DFT results

N6TaTi2Zr3 [#12] by r²SCAN → ΔE_hull 82 meV atom⁻¹, E_coh per atom 7.03 eV per atom, DOS at E_F 0.40 per eV per atom, band-structure Sommerfeld coefficient γ_band 11.3 mJ/(mol K²), calculated density 8.02 g/cc, formation enthalpy with spin-orbit coupling -1.767 eV per atom
BaMg6Au4 [P-6m2] by r²SCAN → ΔE_hull 3 meV atom⁻¹, E_coh per atom 2.93 eV per atom, DOS at E_F 0.49 per eV per atom, band-structure Sommerfeld coefficient γ_band 12.8 mJ/(mol K²), calculated density 7.47 g/cc, formation enthalpy with spin-orbit coupling -0.587 eV per atom
AsCaCu [#187] by r²SCAN → ΔE_hull 43 meV atom⁻¹, E_coh per atom 3.85 eV per atom, DOS at E_F 0.26 per eV per atom, band-structure Sommerfeld coefficient γ_band 1.80 mJ/(mol K²), calculated density 4.91 g/cc
F6InZn [#148] by r²SCAN → ΔE_hull 79 meV atom⁻¹, E_coh per atom 3.44 eV per atom, DOS at E_F 0.24 per eV per atom, band-structure Sommerfeld coefficient γ_band 4.48 mJ/(mol K²), calculated density 4.67 g/cc
ErNi4P2 [P42/mnm] by r²SCAN → ΔE_hull 0.0 meV atom⁻¹, DOS at E_F 0.69 per eV per atom, band-structure Sommerfeld coefficient γ_band 11.41 mJ/(mol K²), calculated density 8.77 g/cc
Mg3PdZn [#12] by r²SCAN → ΔE_hull 58 meV atom⁻¹, E_coh per atom 2.47 eV per atom, DOS at E_F 0.27 per eV per atom, band-structure Sommerfeld coefficient γ_band 3.25 mJ/(mol K²), calculated density 4.65 g/cc
ZrNi2P2 [I4/mmm] by r²SCAN → ΔE_hull 101 meV atom⁻¹, E_coh per atom 5.26 eV per atom, DOS at E_F 0.30 per eV per atom, band-structure Sommerfeld coefficient γ_band 3.60 mJ/(mol K²), calculated density 6.97 g/cc
B7RuTa3 [#63] by r²SCAN → ΔE_hull 113 meV atom⁻¹, E_coh per atom 7.25 eV per atom, DOS at E_F 0.21 per eV per atom, band-structure Sommerfeld coefficient γ_band 5.4 mJ/(mol K²), calculated density 11.57 g/cc, formation enthalpy with spin-orbit coupling -0.558 eV per atom
La4SiBiN [Cmcm] by r2SCAN+rVV10 → ΔE_hull 88 meV atom⁻¹, E_coh per atom 5.20 eV per atom, DOS at E_F 0.53 per eV per atom, band-structure Sommerfeld coefficient γ_band 8.68 mJ/(mol K²), calculated density 6.62 g/cc, formation enthalpy with spin-orbit coupling -1.036 eV per atom
Ag2HfZn [#225] by r²SCAN → ΔE_hull 126 meV atom⁻¹, E_coh per atom 3.40 eV per atom, DOS at E_F 0.35 per eV per atom, band-structure Sommerfeld coefficient γ_band 3.28 mJ/(mol K²), calculated density 11.04 g/cc, formation enthalpy with spin-orbit coupling -0.009 eV per atom
Ba2GeSn4Zn3 [#115] by r²SCAN → ΔE_hull 34 meV atom⁻¹, E_coh per atom 2.96 eV per atom, DOS at E_F 0.26 per eV per atom, band-structure Sommerfeld coefficient γ_band 6.2 mJ/(mol K²), calculated density 6.45 g/cc, formation enthalpy with spin-orbit coupling -0.422 eV per atom
BiSn3Te4 [#166] by r2SCAN+rVV10 → ΔE_hull 69 meV atom⁻¹, E_coh per atom 3.07 eV per atom, DOS at E_F 0.53 per eV per atom, band-structure Sommerfeld coefficient γ_band 10.08 mJ/(mol K²), calculated density 7.01 g/cc, formation enthalpy with spin-orbit coupling -0.203 eV per atom